Mo2Pr2C3 (space group P21/c) by DFT (r2SCAN) => unit cell volume 450.2 Å³, number of formula units Z 4, volume per atom 16.08 Å³
PbRb2Se2O8 (space group R-3m) by DFT (PBEsol) => unit cell volume (hexagonal axes, Z = 3) 631.9 Å³, volume per atom 16.20 Å³